Calculated properties

KBrF2 [P63/mmc] | G0W0+BSE | binding energy of the lowest direct exciton: 3.695 eV | energy of the lowest bright exciton: 5.660 eV | refractive index at 589 nm with excitons: 1.477
Mo3MnIn2C2 [P3m1] | PET-OMat-S (machine-learned potential) | lowest optical phonon at the zone centre (negative if imaginary): 62.43 cm⁻¹
Sr16Sc7TiW8O48 [P-1] | r2SCAN+U | density: 6.43 g/cm³ | energy above competing phases: 6 meV/atom
MgCu2GeTe4 [I-42m], at 2 GPa | vdW-DF-cx | volume: 28.0 Å³ per atom
CaSn2O5 [Cmcm] | r2SCAN shifted to the HSE06 gap | refractive index at 589 nm (along a): 1.88 | refractive index at 589 nm (along b): 1.90 | refractive index at 589 nm (along c): 1.91
LaAg5 [P6/mmm], (10-10) surface | the study of adsorption in HSE06+D4 (starting from r2SCAN's structures) | adsorption energy of H by HSE06+D4: -0.87 eV | adsorption energy of CO by HSE06+D4: -1.77 eV | adsorption energy of H less that of CO by HSE06+D4: 0.90 eV
WRu7 [P-6m2] | r²SCAN | states at the Fermi level per eV per atom of its element (W 5d): 0.30 | states at the Fermi level per eV per atom of its element (Ru 4d): 0.74
SrAu3Ga4 [P4/mmm] | r²SCAN | bulk modulus: 79 GPa
Sc8Ga2Bi [C2/m] | r²SCAN | net moment: 0.00 μB per atom
Mn2O(PO4) [P-1] | HSE06 | calculated band gap: 2.24 eV
BaMn2V2O8 [I4_1/acd] | r2SCAN + spin-orbit coupling | magnetic anisotropy constant: -0.053 MJ/m³ | magnetic anisotropy energy: -0.029 meV per magnetic atom
Rb6ZnCoO5 [Cm] | r2SCAN+U | volume: 22.3 Å³ per atom
TaSeO5 [P1], holes | HSE06 + spin-orbit coupling (remark: The holes are so heavy that they may hop rather than move in bands, which the calculation assumes) | Seebeck coefficient at 900 K (doping 1e+18 per cm³): 800 μV/K | Seebeck coefficient at 900 K (doping 1e+19 per cm³): 601 μV/K | Seebeck coefficient at 900 K (doping 1e+20 per cm³): 403 μV/K | Seebeck coefficient at 900 K (doping 1e+21 per cm³): 201 μV/K
Ca2CrO4 [Pna21] | r2SCAN+U | electron density of states mass: 27 m_e | effective density of conduction states at 300 K: 3.5e+21 per cm³ | distance to the next conduction band of its spin: 0.00 eV | hole mass: 14 m_e | hole density of states mass: 13 m_e | effective density of valence states at 300 K: 1.2e+21 per cm³
La3Ni4Ge4 [Immm] | r²SCAN | highest phonon frequency: 254 cm-1 | mean phonon frequency: 138 cm-1 | Debye temperature of the mean phonon frequency: 264 K | widest phonon gap: 0 cm-1 | zero point energy: 25.6 meV/atom | isochoric specific heat at 298 K: 0.279 J/(g K)
Ba15CuHf16O48 [I4mm] | r2SCAN0 | density: 8.26 g/cm³ | energy above competing phases: 17 meV/atom